Calculated properties

* C13H13BrN2O5 [P2_1]: r2SCAN+rVV10 shifted to the HSE06 gap long-wavelength refractive index 1.73, ion-clamped dielectric constant 3.00, index of refraction n for 589 nm light 1.77, birefringence in the long-wavelength limit 0.167, birefringence Δn at 589 nm 0.181, constringence 26
* PdCd2Rb2Br8 [C2/m]: r2SCAN+rVV10 shifted to the HSE06 gap long-wavelength refractive index 1.97, ion-clamped dielectric constant 3.88, index of refraction n for 589 nm light 2.05, birefringence in the long-wavelength limit 0.179, birefringence Δn at 589 nm 0.231, constringence 15
* NaFrTe [P4/nmm]: r2SCAN+rVV10 shifted to the HSE06 gap long-wavelength refractive index 2.11, ion-clamped dielectric constant 4.45, index of refraction n for 589 nm light 2.27, birefringence in the long-wavelength limit 0.009, birefringence Δn at 589 nm 0.004, direct-transition absorption onset at α = 1 × 10⁴ cm⁻¹ 2.63 eV
* Sr2ClF3 [P-3m1]: r2SCAN shifted to the HSE06 gap long-wavelength refractive index 1.60, ion-clamped dielectric constant 2.56, index of refraction n for 589 nm light 1.61, birefringence in the long-wavelength limit 0.013, birefringence Δn at 589 nm 0.014, constringence 69
* SmRbSe2 [R-3m]: r2SCAN+rVV10 shifted to the HSE06 gap long-wavelength refractive index 2.27, ion-clamped dielectric constant 5.15, index of refraction n for 589 nm light 2.42, birefringence in the long-wavelength limit 0.116, birefringence Δn at 589 nm 0.161, constringence 11
* ScSBr [Pmmn]: r2SCAN+rVV10 shifted to the HSE06 gap long-wavelength refractive index 2.28, ion-clamped dielectric constant 5.19, index of refraction n for 589 nm light 2.42, birefringence in the long-wavelength limit 0.151, birefringence Δn at 589 nm 0.221, constringence 12
* FrMnCmSe3 [Cmcm]: r2SCAN+rVV10 shifted to the HSE06 gap long-wavelength refractive index 2.29, ion-clamped dielectric constant 5.25, index of refraction n for 589 nm light 2.43, birefringence in the long-wavelength limit 0.171, birefringence Δn at 589 nm 0.241, constringence 11
* LiAuGa2Se4 [I-4]: r2SCAN shifted to the HSE06 gap long-wavelength refractive index 2.67, ion-clamped dielectric constant 7.11, index of refraction n for 589 nm light 3.01, birefringence in the long-wavelength limit 0.049, birefringence Δn at 589 nm 0.087, direct-transition absorption onset at α = 1 × 10⁴ cm⁻¹ 1.80 eV
* CsLiSiAs2 [Cmme]: r2SCAN+rVV10 shifted to the HSE06 gap long-wavelength refractive index 2.57, ion-clamped dielectric constant 6.60, index of refraction n for 589 nm light 2.97, birefringence in the long-wavelength limit 0.350, birefringence Δn at 589 nm 0.562, direct-transition absorption onset at α = 1 × 10⁴ cm⁻¹ 1.98 eV
* Fe2CeGeO6 [C2/m]: r2SCAN+U shifted to the HSE06 gap long-wavelength refractive index 2.18, ion-clamped dielectric constant 4.75, index of refraction n for 589 nm light 2.36, birefringence in the long-wavelength limit 0.047, birefringence Δn at 589 nm 0.036, direct-transition absorption onset at α = 1 × 10⁴ cm⁻¹ 2.15 eV
* RhTl2LiCl6 [P-3m1]: r2SCAN+rVV10 shifted to the HSE06 gap long-wavelength refractive index 2.06, ion-clamped dielectric constant 4.25, index of refraction n for 589 nm light 2.13, birefringence in the long-wavelength limit 0.027, birefringence Δn at 589 nm 0.028, constringence 20
* SrGeP2 [I-42d]: r2SCAN shifted to the HSE06 gap long-wavelength refractive index 2.99, ion-clamped dielectric constant 8.94, index of refraction n for 589 nm light 3.43, birefringence in the long-wavelength limit 0.278, birefringence Δn at 589 nm 0.262, direct-transition absorption onset at α = 1 × 10⁴ cm⁻¹ 2.34 eV
* Al4Si2O8(OH)F3 [Pc]: r2SCAN shifted to the HSE06 gap long-wavelength refractive index 1.60, ion-clamped dielectric constant 2.55, index of refraction n for 589 nm light 1.61, birefringence in the long-wavelength limit 0.015, birefringence Δn at 589 nm 0.015, constringence 100
* MgCaCs2As2 [P-4m2]: r2SCAN+rVV10 shifted to the HSE06 gap long-wavelength refractive index 2.50, ion-clamped dielectric constant 6.27, index of refraction n for 589 nm light 2.88, birefringence in the long-wavelength limit 0.017, birefringence Δn at 589 nm 0.084, direct-transition absorption onset at α = 1 × 10⁴ cm⁻¹ 2.22 eV
* Rh2CeO5 [Pnma]: r2SCAN shifted to the HSE06 gap long-wavelength refractive index 3.02, ion-clamped dielectric constant 9.11, index of refraction n for 589 nm light 4.17, birefringence in the long-wavelength limit 0.083, birefringence Δn at 589 nm 0.512, direct-transition absorption onset at α = 1 × 10⁴ cm⁻¹ 2.00 eV
* Rb3Sc3US8 [R-3m]: r2SCAN+rVV10 shifted to the HSE06 gap long-wavelength refractive index 2.18, ion-clamped dielectric constant 4.76, index of refraction n for 589 nm light 2.31, birefringence in the long-wavelength limit 0.185, birefringence Δn at 589 nm 0.289, direct-transition absorption onset at α = 1 × 10⁴ cm⁻¹ 2.40 eV
* HfCa2S4 [Cmmm]: r2SCAN shifted to the HSE06 gap long-wavelength refractive index 2.27, ion-clamped dielectric constant 5.17, index of refraction n for 589 nm light 2.41, birefringence in the long-wavelength limit 0.159, birefringence Δn at 589 nm 0.228, direct-transition absorption onset at α = 1 × 10⁴ cm⁻¹ 2.80 eV
* Ag3KRb2As2 [R-3m]: r2SCAN+rVV10 shifted to the HSE06 gap long-wavelength refractive index 2.70, ion-clamped dielectric constant 7.31, index of refraction n for 589 nm light 3.38, birefringence in the long-wavelength limit 0.063, birefringence Δn at 589 nm 0.432, direct-transition absorption onset at α = 1 × 10⁴ cm⁻¹ 1.93 eV
* PdMnCs2Br6 [Fm-3m]: r2SCAN+U+rVV10 shifted to the HSE06 gap long-wavelength refractive index 2.30, ion-clamped dielectric constant 5.30, index of refraction n for 589 nm light 3.76, direct-transition absorption onset at α = 1 × 10⁴ cm⁻¹ 1.86 eV, calculated E_onset − Eg 0.83 eV, direct-transition absorption onset at α = 10 × 10⁴ cm⁻¹ 2.04 eV
* NbSBr [F-43m]: r2SCAN shifted to the HSE06 gap long-wavelength refractive index 2.88, ion-clamped dielectric constant 8.29, index of refraction n for 589 nm light 3.15, direct-transition absorption onset at α = 1 × 10⁴ cm⁻¹ 1.38 eV, calculated E_onset − Eg 0.30 eV, direct-transition absorption onset at α = 10 × 10⁴ cm⁻¹ 1.99 eV
* C8H15N5O8 [P-1]: r2SCAN+rVV10 shifted to the HSE06 gap long-wavelength refractive index 1.63, ion-clamped dielectric constant 2.67, index of refraction n for 589 nm light 1.65, birefringence in the long-wavelength limit 0.267, birefringence Δn at 589 nm 0.283, constringence 46
* KBiO3 [Pn-3]: r2SCAN shifted to the HSE06 gap long-wavelength refractive index 2.00, ion-clamped dielectric constant 3.99, index of refraction n for 589 nm light 2.13, direct-transition absorption onset at α = 1 × 10⁴ cm⁻¹ 2.64 eV, calculated E_onset − Eg 0.56 eV, direct-transition absorption onset at α = 10 × 10⁴ cm⁻¹ 3.15 eV
* AgTeO4 [C2/c]: r2SCAN shifted to the HSE06 gap long-wavelength refractive index 2.58, ion-clamped dielectric constant 6.67, index of refraction n for 589 nm light 4.14, birefringence in the long-wavelength limit 1.054, birefringence Δn at 589 nm 2.589, direct-transition absorption onset at α = 1 × 10⁴ cm⁻¹ 1.86 eV
* Mn3Na6Cl14 [P3]: r2SCAN+U+rVV10 shifted to the HSE06 gap long-wavelength refractive index 1.75, ion-clamped dielectric constant 3.07, index of refraction n for 589 nm light 1.80, birefringence in the long-wavelength limit 0.011, birefringence Δn at 589 nm 0.042, direct-transition absorption onset at α = 1 × 10⁴ cm⁻¹ 1.85 eV